Simulation summary

AgAl3Sb2Te2 (space group P-4m2)
functional: r2SCAN meta-GGA
cell volume: 241.2 Å³
number of formula units Z: 1

SrHfSb2O8 (space group P-3m1)
functional: MACE-MPA-0 (machine-learned potential)
cell volume (12 atoms): 207.9 Å³

Ba4PdPt3Si4 (space group P1)
functional: r2SCAN meta-GGA
cell volume: 309.8 Å³
number of atoms in the cell: 12

CsCdIrCl6 (space group P312)
functional: DFT (PBEsol)
cell volume: 280.3 Å³
number of atoms in the cell: 9

SiO2 (space group I-4m2)
functional: DFT (PBEsol)
cell volume: 634.7 Å³
number of formula units Z: 10
volume per atom: 21.16 Å³

BiI2Cl (space group C2/m)
functional: r2SCAN+D4
cell volume (Z = 4): 643.5 Å³

K2TlI3 (space group Immm)
functional: DFT-LDA
cell volume (12 atoms): 477.4 Å³
volume per atom: 39.78 Å³

BaAu2NbS4 (space group P-1)
functional: r2SCAN meta-GGA
cell volume (Z = 2): 415.7 Å³

La3HfBi5 (space group P6_3/mcm)
functional: r2SCAN+rVV10
cell volume: 542.5 Å³
number of atoms in the cell: 18

Ca2HfZrSb2P2 (space group P2/m)
functional: MS-PBEl
cell volume (8 atoms): 200.0 Å³

ordered In0.75Al0.25Sb (space group P3m1)
functional: MACE-MPA-0+D3(BJ) (machine-learned potential)
cell volume (8 atoms): 265.6 Å³

BaTiS3 (space group P3m1)
functional: r2SCAN meta-GGA
cell volume (5 atoms): 118.7 Å³

V6MoMn (space group P4/mmm)
functional: r2SCAN meta-GGA
cell volume: 106.6 Å³
number of atoms in the cell: 8

Ca4MgS5 (space group Immm)
functional: DFT (PBEsol)
cell volume (20 atoms): 427.7 Å³

antiperovskite Sr3NSb (space group Pm-3m)
functional: r2SCAN meta-GGA
cell volume: 140.2 Å³
number of atoms in the cell: 5

PdSn2 (space group Fm-3m)
functional: MS-B86bl
cell volume (12 atoms): 270.5 Å³